Formula, Space group, Method, Magnetic moment per formula unit [μB]
MnPd₄, I4/m, r2SCAN meta-GGA, 0.00
MgAl2Se4, I-4, r²SCAN+rVV10, 0.00